{"formula": "AlGeO3", "sg": "P-31m", "xc": "DFT-r2SCAN", "density [g/cm³]": 4.21, "energy above competing phases [meV/atom]": 19, "cohesive energy [eV/atom]": 5.66}
{"formula": "WFe2MgSr6O14", "sg": "P4/n", "xc": "r2SCAN+U", "density [g/cm³]": 5.74, "energy above competing phases [meV/atom]": 22, "states at Fermi level [per eV per atom]": 0.05}
{"formula": "AgLaLi2I6", "sg": "P-3m1", "xc": "DFT-r2SCAN", "density [g/cm³]": 3.200, "mean distance to the nearest neighbour [Å]": 2.783, "lattice constant a [Å]": 8.919, "lattice constant c [Å]": 7.697, "mean distance from the Li site to its 12 nearest neighbours [Å]": 4.880}
{"formula": "Sm4NdN5", "sg": "I4", "xc": "DFT-r2SCAN", "remark": "4f levels left out", "density [g/cm³]": 8.29}